Simulation summary

[DFT (r2SCAN)] Li2Pd2Sn in R-3m: redness a* less yellowness b* = -12